DFT results

DFT-PBEsol gives AgPAsI in Pmm2 a volume of the conventional unit cell of 91.78 Å³ and a number of atoms in the cell of 4. DFT (LDA) gives Bi₄SOSe₂Cl₄ in Cm a volume of the conventional unit cell of 605.6 Å³ and a number of atoms in the cell of 24. DFT-PBEsol predicts that tetragonal AlZn$_7$Sr$_2$ in P$\bar{4}$m2, tetragonal has a volume of the conventional unit cell (10 atoms) of 196.1 Å³. DFT-PBEsol gives CuAl2AsSe2 in I-4m2 a volume of the conventional unit cell of 262.4 Å³ and a number of formula units Z of 2. PET-MAD-S 1.6 (machine-learned potential) gives monoclinic LaAcCs$_2$Se$_4$ in P2/m, monoclinic a volume of the conventional unit cell (8 atoms) of 296.4 Å³. MACE-MPA-0 (machine-learned potential) gives tetragonal SnIn$_2$Ag$_2$Sb in P$\bar{4}$m2, tetragonal a volume of the conventional unit cell of 157.5 Å³ and a number of formula units Z of 1. DFT-r2SCAN gives cubic InAgLa$_2$ in Fm$\bar{3}$m, cubic a volume of the conventional unit cell of 477.3 Å³ and a number of formula units Z of 4. DFT-r2SCAN predicts that monoclinic Al$_2$ZnGeN$_4$ in Pm, monoclinic has a volume of the conventional unit cell of 87.28 Å³ and a number of atoms in the cell of 8. DFT-PBEsol gives monoclinic NiMn$_2$PdPt$_2$Fe$_2$ in C2/m, monoclinic a volume of the conventional unit cell (Z = 2) of 209.0 Å³. r2SCAN+rVV10 gives orthorhombic ZnBiCsTe$_3$ in Cmcm, orthorhombic a volume of the conventional unit cell (Z = 4) of 871.9 Å³. r2SCAN+rVV10 gives cubic GaCr$_2$Sc in Fm$\bar{3}$m, cubic a volume of the conventional unit cell of 257.3 Å³ and a number of atoms in the cell of 16. rSCAN gives hexagonal Ni$_3$Pd$_3$GeSi$_2$ in P$\bar{6}$, hexagonal a volume of the conventional unit cell of 114.8 Å³, a number of atoms in the cell of 9 and a volume per atom of 12.76 Å³. r2SCANh predicts that tetragonal Sn$_2$ZnSr$_2$OS$_6$ in P$\bar{4}$2$_1$m, tetragonal has a volume of the conventional unit cell of 597.4 Å³, a number of atoms in the cell of 24 and a volume per atom of 24.89 Å³. DFT-r2SCAN predicts that orthorhombic Ru$_2$ScC$_2$ in Pbcm, orthorhombic has a volume of the conventional unit cell of 226.6 Å³ and a number of atoms in the cell of 20. DFT-PBEsol gives tetragonal BiCdSrF in P4/nmm, tetragonal a volume of the conventional unit cell of 190.7 Å³, a number of atoms in the cell of 8 and a volume per atom of 23.84 Å³. MACE-MPA-0 (machine-learned potential) predicts that orthorhombic ordered Ge$_{0.5}$Sn$_{0.5}$Se$_2$ in Imma, orthorhombic has a volume of the conventional unit cell (24 atoms) of 620.7 Å³. DFT-r2SCAN gives rhombohedral Al$_3$FeZr$_2$ in R$\bar{3}$m, rhombohedral a volume of the conventional unit cell (hexagonal axes) of 305.8 Å³ and a number of formula units Z of 3. DFT-r2SCAN predicts that orthorhombic Ga$_2$InRh in Cmcm, orthorhombic has a volume of the conventional unit cell (Z = 4) of 276.6 Å³ and a volume per atom of 17.29 Å³. PW91 gives L12 Cu$_3$Au a volume of the conventional unit cell of 54.09 Å³, a number of atoms in the cell of 4 and a volume per atom of 13.52 Å³. DFT-r2SCAN predicts that trigonal Zn$_2$Pd$_2$CaBa in P$\bar{3}$m1, trigonal has a volume of the conventional unit cell of 141.4 Å³ and a number of formula units Z of 1. DFT-PBEsol predicts that tetragonal GeSi$_5$ in I$\bar{4}$m2, tetragonal has a volume of the conventional unit cell (Z = 2) of 245.4 Å³. r2SCAN+rVV10 gives RbNa2PuBr6 in R3 a volume of the conventional unit cell (hexagonal axes) of 1008 Å³, a number of formula units Z of 3 and a volume per atom of 33.61 Å³. rigid-ion Morse (force field) predicts that orthorhombic perovskite magnesium metagermanate has a volume of the conventional unit cell (20 atoms) of 187.9 Å³. DFT-r2SCAN gives tetragonal Au$_3$Pd in I4/mmm, tetragonal a volume of the conventional unit cell (8 atoms) of 134.6 Å³. DFT-PBEsol gives Mg4Mn4Sn2SiGe in Imm2 a volume of the conventional unit cell of 411.6 Å³ and a number of formula units Z of 2. DFT-r2SCAN predicts that cubic Zr$_7$Te in Fm$\bar{3}$m, cubic has a volume of the conventional unit cell of 723.8 Å³ and a number of atoms in the cell of 32. DFT-HSE06 gives MnOs2O6 in P42/mnm a volume of the conventional unit cell of 190.6 Å³, a number of formula units Z of 2 and a volume per atom of 10.59 Å³. DFT-r2SCAN gives monoclinic SnK$_2$SeTe in P2$_1$/m, monoclinic a volume of the conventional unit cell (Z = 2) of 394.4 Å³. rVV10 predicts that GeSe2 in Pa-3 has a volume of the conventional unit cell of 315.7 Å³ and a number of atoms in the cell of 12. r2SCAN+rVV10 predicts that RhPt2 in Immm has a volume of the conventional unit cell of 88.44 Å³, a number of formula units Z of 2 and a volume per atom of 14.74 Å³. SCAN predicts that tetragonal Ir$_6$RuHf in P4/mmm, tetragonal has a volume of the conventional unit cell (Z = 1) of 113.2 Å³ and a volume per atom of 14.15 Å³. r2SCAN+rVV10 predicts that TlInBr4Cl2 in C2 has a volume of the conventional unit cell of 485.0 Å³ and a number of atoms in the cell of 16.